Calculated properties

Br3CdI3InTl (P1, No. 1)
functional: hybrid DFT (HSE06)
volume of the unit cell: 354.8 Å³
number of formula units Z: 1

GeSeSn4Te4 (R3m, No. 160)
functional: hybrid DFT (HSE06)
unit-cell volume (hexagonal axes, 30 atoms): 919.4 Å³
volume per atom: 30.65 Å³

AsIMgSr (R-3m, No. 166)
functional: r2SCAN+D3(BJ)
unit cell volume (hexagonal axes, Z = 6): 759.9 Å³

C4CaO4 (I4_1/amd, No. 141)
functional: DFT (r2SCAN)
unit cell volume: 486.0 Å³
number of atoms in the cell: 36

ThIrBeSi2 (I4mm)
functional: rev-vdW-DF2
cell volume V: 167.7 Å³
number of formula units Z: 2

CdHgZnTe3 (Imm2)
functional: SevenNet-l3i5 (machine-learned potential)
cell volume (12 atoms): 410.1 Å³

MoSi4Ti3 (Pmmm, No. 47)
functional: TPSS
unit-cell volume (8 atoms): 113.8 Å³
volume per atom: 14.22 Å³

HgTe (F-43m, No. 216)
functional: DFT-PBE
unit-cell volume: 296.1 Å³
number of formula units Z: 4

Al7Cu15Ga8PbTe32Zn (P-4, No. 81)
functional: HSEsol
conventional cell volume: 1747 Å³
number of atoms in the cell: 64
volume per atom: 27.29 Å³

AlHf5Zn4 (P4/mmm, No. 123)
functional: DFT-PBEsol
unit cell volume (10 atoms): 175.3 Å³

CrMn2S6Sb (C2/c, No. 15)
functional: r2SCAN+rVV10
unit cell volume (Z = 8): 1625 Å³
volume per atom: 20.31 Å³

Y2AuSi2 (P4/mbm)
functional: DFT-PBEsol
volume of the conventional unit cell (10 atoms): 196.7 Å³

Cl3Rb (P-1, No. 2)
functional: DFT-PBEsol
conventional cell volume: 307.6 Å³
number of formula units Z: 2

Na2PRb (Pmmn, No. 59)
functional: hybrid DFT (HSE06)
volume of the unit cell (Z = 2): 239.7 Å³
volume per atom: 29.97 Å³

HgI4SnTl2 (C2/m, No. 12)
functional: DFT (r2SCAN)
unit cell volume (16 atoms): 637.5 Å³

CoIr4Mo3 (Cmm2, No. 35)
functional: r2SCAN+rVV10
unit-cell volume: 226.6 Å³
number of formula units Z: 2

As2B3Sb (Imm2, No. 44)
functional: DFT (LDA)
unit cell volume: 176.5 Å³
number of formula units Z: 2

PbLa2ReO6 (P-1)
functional: DFT (r2SCAN)
cell volume V (20 atoms): 340.0 Å³

Ag3Al5 (P4/mmm, No. 123)
functional: DFT (r2SCAN)
volume of the unit cell: 130.8 Å³
number of atoms in the cell: 8

Be2F3I (Cm)
functional: r2SCAN+D3(BJ)
unit cell volume (Z = 2): 228.6 Å³

4H-S2Sn
functional: r2SCAN+D3(BJ)
unit cell volume: 137.9 Å³
number of atoms in the cell: 6
volume per atom: 22.99 Å³

HfIr2Cu (P4/mmm)
functional: DFT (LDA)
cell volume V: 57.18 Å³
number of atoms in the cell: 4

CdPd (Pm-3m, No. 221)
functional: PET-MAD-S 1.6 (machine-learned potential)
conventional cell volume (2 atoms): 33.59 Å³

Cu2FeI4 (I-42m, No. 121)
functional: r2SCAN+U
volume of the conventional unit cell: 446.7 Å³
number of formula units Z: 2